First-principles data

We ran r²SCAN on Li12Ag6In (R-3, no. 148) and found that its conventional cell volume (hexagonal axes, Z = 3) is 947.9 Å³.

When Li3P2 (Immm, no. 71) is calculated with r²SCAN, the unit cell volume is 152.2 Å³ and the number of formula units Z is 2.

When Ag2CuSnTe4 (Fmm2) is calculated with GGA-PBEsol, the volume of the conventional unit cell (Z = 4) is 956.7 Å³.

When Sn2Te5 (C2/m, no. 12) is calculated with r²SCAN, the unit cell volume (Z = 2) is 515.9 Å³.

We ran GGA-PBE on Ta (Im-3m, no. 229) and found that its cell volume V is 36.39 Å³, its number of atoms in the cell is 2 and its volume per atom is 18.19 Å³.

We ran HSE on TiNb3C2P2 (P3m1, no. 156) and found that its unit cell volume (Z = 1) is 104.9 Å³.

We ran HSE on BaSrSiS4 (Pnma) and found that its cell volume (Z = 4) is 702.2 Å³.

When Ba3(AsO4)2 (R-3m, no. 166) is calculated with r²SCAN, the unit cell volume (hexagonal axes) is 616.6 Å³, the number of formula units Z is 3 and the volume per atom is 15.81 Å³.

When PbGe4SiN8 (I-4, no. 82) is calculated with r²SCAN, the unit-cell volume is 333.4 Å³, the number of atoms in the cell is 28 and the volume per atom is 11.91 Å³.

When MgCoAu2B (P4/mmm, no. 123) is calculated with r²SCAN, the conventional cell volume (5 atoms) is 73.91 Å³.

When LiSc3Pd4 (Im-3m, no. 229) is calculated with DFT-LDA, the cell volume (16 atoms) is 254.0 Å³.

When rutile SnO2 is calculated with GGA-PBE, the cell volume V is 74.92 Å³ and the number of formula units Z is 2.

We ran GGA-PBEsol on Pt2GaSn (Fdd2, no. 43) and found that its unit-cell volume (64 atoms) is 1163 Å³ and its volume per atom is 18.17 Å³.

We ran r²SCAN+rVV10 on MoRe2As7 (I4/mmm, no. 139) and found that its unit cell volume is 674.8 Å³ and its number of atoms in the cell is 40.

When CdZnGe4O10 (Amm2, no. 38) is calculated with PET-OMAD-S+D3(BJ) (machine-learned potential) (remark: doubtful: it relaxed to a cell whose proportions differ from the given one's by over 8%), the unit cell volume (32 atoms) is 355.9 Å³ and the volume per atom is 11.12 Å³.

We ran optPBE-vdW on Ir5Ag (P4/mmm, no. 123) and found that its cell volume is 91.49 Å³, its number of formula units Z is 1 and its volume per atom is 15.25 Å³.